Simulation summary

- RbOH·H2O (Cmc21): DFT (r2SCAN) C11 54.3 GPa, C12 29.1 GPa, C13 10.0 GPa, C22 31.7 GPa, C23 10.6 GPa, C33 48.8 GPa
- LaY2Mg9 (R-3m): DFT (r2SCAN) C11 73.8 GPa, C12 26.7 GPa, C13 24.0 GPa, C33 81.7 GPa, C44 27.2 GPa, C14 2.9 GPa